{"formula": "MgHf3Ru4", "sg": "P4/mmm", "xc": "r2SCAN", "theoretical band gap with spin-orbit coupling [eV]": 0.00}
{"formula": "HfMnRuIr", "sg": "F-43m", "xc": "r2SCAN", "theoretical band gap with spin-orbit coupling [eV]": 0.00}
{"formula": "TiTa6Nb5", "sg": "Immm, no. 71", "xc": "r2SCAN", "theoretical band gap with spin-orbit coupling [eV]": 0.00}
{"formula": "Ba3Au2Al7", "sg": "R-3m, no. 166", "xc": "r2SCAN", "theoretical band gap with spin-orbit coupling [eV]": 0.00}